Simulation summary

DFT-r2SCAN gives dysprosium iron nitride (Dy₂Fe₁₇N₃) (space group R3̄m) a non-4f contribution to the total magnetic moment of 44.29 μB per formula unit, a non-4f contribution to the magnetisation of 1.89 T and a degree of spin polarisation at the Fermi energy in per cent (4f moments omitted) of 11.

DFT-r2SCAN predicts that Sr2HoRuO6 (space group P21/c) has a non-4f contribution to the total magnetic moment of 0.00 μB per formula unit.

DFT-r2SCAN gives TbCuB₅O₁₀ (space group Ibam) a non-4f contribution to the total magnetic moment of 1 μB per formula unit and a non-4f contribution to the magnetisation of 0.069 T.

DFT-r2SCAN gives B2 TbCd a non-4f contribution to the total magnetic moment of 0.11 μB per formula unit, a non-4f contribution to the magnetisation of 0.023 T and a degree of spin polarisation at the Fermi energy in per cent (4f moments omitted) of 18.

r2SCAN+U predicts that BaHoFe2O5 (space group Pmma) has a non-4f contribution to the total magnetic moment of 0.00 μB per formula unit.

DFT-r2SCAN gives Sr2ErNpN4 (space group P2/m) a non-4f contribution to the total magnetic moment of 0.00 μB per formula unit.

DFT-r2SCAN gives samarium chromium carbide (Sm₂Cr₂C₃) (space group C2/m) a non-4f contribution to the total magnetic moment of 0.00 μB per formula unit.

DFT-r2SCAN predicts that dysprosium protactinium molybdenum oxide (DyPaMoO₆) (space group P4₂nm) has a non-4f contribution to the total magnetic moment of 2 μB per formula unit and a non-4f contribution to the magnetisation of 0.19 T.

DFT-r2SCAN gives Pr₂₁Fe₈C₁₂Bi₇ (space group Fm3̄m) a non-4f contribution to the total magnetic moment of 0.00 μB per formula unit.